compound & symmetry & functional & remark & result \\
\hline
half-Heusler TiCoAs & F-43m & DFT-HSE06 & - & volume of the unit cell 168.8 Å³; number of formula units Z 4; volume per atom 14.07 Å³ \\
LaPt2B & P6222, no. 180 & DFT-r2SCAN & - & volume of the unit cell 213.0 Å³; number of formula units Z 3; volume per atom 17.75 Å³ \\
LiPbBr3 & R3c, no. 161 & r2SCAN+rVV10 & - & volume of the unit cell (hexagonal axes) 861.3 Å³; number of formula units Z 6 \\
Ag16PbCd8Ge7S32 & P1, no. 1 & r2SCANh & - & volume of the unit cell 1492 Å³; number of formula units Z 1 \\
sodium indate (NaInO2) & R-3m, no. 166 & PET-OMAD-S (machine-learned potential) & - & volume of the unit cell (hexagonal axes, 12 atoms) 149.7 Å³ \\
Ga2GeSe & I-42d, no. 122 & DFT-PBEsol & - & volume of the unit cell (Z = 4) 377.8 Å³; volume per atom 23.61 Å³ \\
Al8P5As3 & Pm, no. 6 & GFN1-xTB (tight binding) & - & volume of the unit cell 343.0 Å³; number of formula units Z 1 \\
SnHf2Ge3 & I-4m2 & DFT-PBE & - & volume of the unit cell 348.7 Å³; number of formula units Z 2 \\
ZrCrMn & Amm2, no. 38 & DFT-PBE & - & volume of the unit cell (24 atoms) 355.0 Å³ \\
In7IrSiO8 & F-43m & DFT-PBE & - & volume of the unit cell (68 atoms) 1072 Å³ \\
Au4In3Sn3 & P2/c, no. 13 & DFT-HSE06 & - & volume of the unit cell 480.4 Å³; number of formula units Z 2 \\
Fr3RbBrCl3 & Amm2 & mBEEF & - & volume of the unit cell (Z = 2) 728.5 Å³; volume per atom 45.53 Å³ \\
WOF4 & P-1 & DFT-HSE06 & it relaxed far from the starting structure & volume of the unit cell (Z = 4) 465.4 Å³; volume per atom 19.39 Å³ \\
manganese gallium selenide (MnGa2Se4) & I-42m, no. 121 & DFT-r2SCAN & - & volume of the unit cell (14 atoms) 349.3 Å³ \\
ZnC & P-3m1, no. 164 & r2SCAN+rVV10 & - & volume of the unit cell 50.92 Å³; number of atoms in the cell 4; volume per atom 12.73 Å³ \\
Zr2HfCN2 & I4/mmm, no. 139 & PET-OMat-S (machine-learned potential) & - & volume of the unit cell (12 atoms) 147.4 Å³ \\
TaRhPd2 & P4/mmm, no. 123 & DFT-r2SCAN & - & volume of the unit cell 59.72 Å³; number of formula units Z 1; volume per atom 14.93 Å³ \\
KBaMo6Te6 & P-6, no. 174 & optB88-vdW & - & volume of the unit cell 378.5 Å³; number of atoms in the cell 14; volume per atom 27.03 Å³ \\
CrRuFeAl & F-43m, no. 216 & MACE-MPA-0 (machine-learned potential) & - & volume of the unit cell 204.7 Å³; number of formula units Z 4 \\
CuMoF6 & I4/mmm, no. 139 & r2SCAN+U & - & volume of the unit cell 250.2 Å³; number of atoms in the cell 16; volume per atom 15.64 Å³ \\
Ga2PAs & P3m1, no. 156 & PET-OMat-S (machine-learned potential) & - & volume of the unit cell 267.7 Å³; number of formula units Z 3 \\
Hf2TiAl & Fm-3m & DFT-HSE06 & doubtful & volume of the unit cell (Z = 4) 312.8 Å³ \\
geikielite (magnesium titanate) & - & PET-OMAD-S (machine-learned potential) & - & volume of the unit cell (hexagonal axes) 305.8 Å³; number of atoms in the cell 30; volume per atom 10.19 Å³ \\
GeVCSn & P3m1, no. 156 & DFT (LDA) & doubtful & volume of the unit cell 70.70 Å³; number of formula units Z 1 \\
RbLi2Bi & Pmmn & DFT-r2SCAN & - & volume of the unit cell (8 atoms) 250.5 Å³ \\
Sn4SSe2Te & P2/m, no. 10 & DFT-PBEsol & - & volume of the unit cell 214.5 Å³; number of formula units Z 1 \\
LiAgB2S4 & I-4 & vdW-DF3-opt1 & - & volume of the unit cell (16 atoms) 244.9 Å³ \\
Au7Pt & I4/mmm & EAM (force field) & - & volume of the unit cell 267.6 Å³; number of atoms in the cell 16 \\
EuMnAlIn2 & P4/mmm, no. 123 & rMS-RPBEl & doubtful & volume of the unit cell 121.2 Å³; number of atoms in the cell 5 \\
Sb2Te2Se3 & C2/m, no. 12 & DFT (LDA) & - & volume of the unit cell (Z = 2) 404.1 Å³ \\
Sr2Au3P & Pmm2, no. 25 & DFT-r2SCAN & - & volume of the unit cell (6 atoms) 147.8 Å³ \\
cesium tellurate (Cs2TeO4) & I4/mmm, no. 139 & DFT-r2SCAN & - & volume of the unit cell 256.1 Å³; number of formula units Z 2 \\